AlHf3N2 (P63/mmc, hexagonal) by r²SCAN → net magnetic moment 0.00 μB per formula unit